Simulation summary

crystal, symmetry, theory, remark, result
SrIn2P2, #194, r2SCAN+rVV10, -, phonon cut-off frequency ν_max 320 cm⁻¹; highest LO phonon frequency at Γ 320 cm⁻¹; phonon band center 172 cm⁻¹; equivalent Debye temperature for the first phonon frequency moment 331 K; widest phononic band gap 31 cm⁻¹; ZPE 32.0 meV/atom
CuSO4, #15, DFT (r2SCAN), -, phonon cut-off frequency ν_max 1187 cm⁻¹; highest LO phonon frequency at Γ 1186 cm⁻¹; phonon band center 496 cm⁻¹; equivalent Debye temperature for the first phonon frequency moment 952 K; widest phononic band gap 289 cm⁻¹; ZPE 92.3 meV/atom
Rb2NaP, #194, r2SCAN+rVV10, -, phonon cut-off frequency ν_max 222 cm⁻¹; highest LO phonon frequency at Γ 222 cm⁻¹; phonon band center 109 cm⁻¹; equivalent Debye temperature for the first phonon frequency moment 209 K; widest phononic band gap 12 cm⁻¹; ZPE 20.3 meV/atom
Sr2Pd3O8, #12, DFT (r2SCAN), -, phonon cut-off frequency ν_max 655 cm⁻¹; highest LO phonon frequency at Γ 655 cm⁻¹; phonon band center 358 cm⁻¹; equivalent Debye temperature for the first phonon frequency moment 688 K; widest phononic band gap 23 cm⁻¹; ZPE 66.7 meV/atom
ZnCoGeO4, #91, r2SCAN+U, -, phonon cut-off frequency ν_max 717 cm⁻¹; phonon band center 374 cm⁻¹; equivalent Debye temperature for the first phonon frequency moment 718 K; widest phononic band gap 13 cm⁻¹; ZPE 69.6 meV/atom; specific heat capacity at constant volume cV (T = 298 K) 0.502 J/(g K)
gillespite-type BaCrSi4O10, -, r2SCAN+U, -, phonon cut-off frequency ν_max 1282 cm⁻¹; phonon band center 488 cm⁻¹; equivalent Debye temperature for the first phonon frequency moment 937 K; widest phononic band gap 203 cm⁻¹; ZPE 90.8 meV/atom; specific heat capacity at constant volume cV (T = 298 K) 0.564 J/(g K)
K2Ni3S4, #70, DFT (r2SCAN), -, phonon cut-off frequency ν_max 380 cm⁻¹; phonon band center 207 cm⁻¹; equivalent Debye temperature for the first phonon frequency moment 397 K; widest phononic band gap 17 cm⁻¹; ZPE 38.5 meV/atom; specific heat capacity at constant volume cV (T = 298 K) 0.531 J/(g K)
CuMnTeO6, #102, r2SCAN+U, "may be too low, without LO-TO splitting", phonon cut-off frequency ν_max 709 cm⁻¹
Ba4Ir3TaO12, #166, DFT (r2SCAN), -, phonon cut-off frequency ν_max 825 cm⁻¹; phonon band center 313 cm⁻¹; equivalent Debye temperature for the first phonon frequency moment 600 K; widest phononic band gap 82 cm⁻¹; ZPE 58.1 meV/atom; specific heat capacity at constant volume cV (T = 298 K) 0.267 J/(g K)
BaB4S7, #31, DFT (r2SCAN), -, phonon cut-off frequency ν_max 786 cm⁻¹; phonon band center 377 cm⁻¹; equivalent Debye temperature for the first phonon frequency moment 724 K; widest phononic band gap 58 cm⁻¹; ZPE 70.2 meV/atom; specific heat capacity at constant volume cV (T = 298 K) 0.549 J/(g K)
NaAlGe, P4/nmm, DFT (r2SCAN), "may be too low, without LO-TO splitting", phonon cut-off frequency ν_max 356 cm⁻¹
La2NiAlO6, #12, r2SCAN+U, -, phonon cut-off frequency ν_max 728 cm⁻¹; phonon band center 338 cm⁻¹; equivalent Debye temperature for the first phonon frequency moment 648 K; widest phononic band gap 0 cm⁻¹; ZPE 62.8 meV/atom; specific heat capacity at constant volume cV (T = 298 K) 0.426 J/(g K)
Ba4SnTe5, #79, r2SCAN+rVV10, -, phonon cut-off frequency ν_max 146 cm⁻¹; highest LO phonon frequency at Γ 146 cm⁻¹; phonon band center 80 cm⁻¹; equivalent Debye temperature for the first phonon frequency moment 153 K; widest phononic band gap 0 cm⁻¹; ZPE 14.9 meV/atom
NaLiNb2O4, #164, DFT (r2SCAN), -, phonon cut-off frequency ν_max 719 cm⁻¹; highest LO phonon frequency at Γ 719 cm⁻¹; phonon band center 377 cm⁻¹; equivalent Debye temperature for the first phonon frequency moment 723 K; widest phononic band gap 0 cm⁻¹; ZPE 70.0 meV/atom
Mg5Pd10Si16, #216, DFT (r2SCAN), "may be too low, without LO-TO splitting", phonon cut-off frequency ν_max 490 cm⁻¹
Cr2(CN2)3, #167, DFT (r2SCAN), -, phonon cut-off frequency ν_max 2197 cm⁻¹; phonon band center 630 cm⁻¹; equivalent Debye temperature for the first phonon frequency moment 1209 K; widest phononic band gap 681 cm⁻¹; ZPE 117.2 meV/atom; specific heat capacity at constant volume cV (T = 298 K) 0.749 J/(g K)
SbB2O4F, #145, DFT (r2SCAN), -, phonon cut-off frequency ν_max 1175 cm⁻¹; highest LO phonon frequency at Γ 1171 cm⁻¹; phonon band center 551 cm⁻¹; equivalent Debye temperature for the first phonon frequency moment 1058 K; widest phononic band gap 55 cm⁻¹; ZPE 102.6 meV/atom
CrSbSe, #198, DFT (r2SCAN), -, phonon cut-off frequency ν_max 247 cm⁻¹; phonon band center 163 cm⁻¹; equivalent Debye temperature for the first phonon frequency moment 313 K; widest phononic band gap 45 cm⁻¹; ZPE 30.4 meV/atom; specific heat capacity at constant volume cV (T = 298 K) 0.279 J/(g K)
K2PdAs2, #63, r2SCAN+rVV10, -, phonon cut-off frequency ν_max 291 cm⁻¹; highest LO phonon frequency at Γ 291 cm⁻¹; phonon band center 125 cm⁻¹; equivalent Debye temperature for the first phonon frequency moment 239 K; widest phononic band gap 50 cm⁻¹; ZPE 23.2 meV/atom
Hg3(BO3)2, #167, r2SCAN+rVV10, -, phonon cut-off frequency ν_max 1360 cm⁻¹; highest LO phonon frequency at Γ 1360 cm⁻¹; phonon band center 457 cm⁻¹; equivalent Debye temperature for the first phonon frequency moment 877 K; widest phononic band gap 297 cm⁻¹; ZPE 85.0 meV/atom
Mn(SeO4)2, #12, r2SCAN+rVV10, -, phonon cut-off frequency ν_max 1045 cm⁻¹; highest LO phonon frequency at Γ 1045 cm⁻¹; phonon band center 415 cm⁻¹; equivalent Debye temperature for the first phonon frequency moment 796 K; widest phononic band gap 118 cm⁻¹; ZPE 77.2 meV/atom
SrMg2Pt, #63, DFT (r2SCAN), -, phonon cut-off frequency ν_max 281 cm⁻¹; phonon band center 148 cm⁻¹; equivalent Debye temperature for the first phonon frequency moment 284 K; widest phononic band gap 33 cm⁻¹; ZPE 27.6 meV/atom; specific heat capacity at constant volume cV (T = 298 K) 0.286 J/(g K)
GeAs4Se8, #216, r2SCAN+rVV10, -, phonon cut-off frequency ν_max 273 cm⁻¹; highest LO phonon frequency at Γ 272 cm⁻¹; phonon band center 134 cm⁻¹; equivalent Debye temperature for the first phonon frequency moment 256 K; widest phononic band gap 16 cm⁻¹; ZPE 24.8 meV/atom
Ca4Bi2O9, P-3c1, DFT (r2SCAN), -, phonon cut-off frequency ν_max 611 cm⁻¹; highest LO phonon frequency at Γ 611 cm⁻¹; phonon band center 313 cm⁻¹; equivalent Debye temperature for the first phonon frequency moment 601 K; widest phononic band gap 0 cm⁻¹; ZPE 58.3 meV/atom